DFT results

KLa2Cu2As3 (potassium lanthanum copper arsenide) (space group P6_3/mmc, #194)
functional: DFT (r2SCAN)
volume per atom: 25.0 Å^3/atom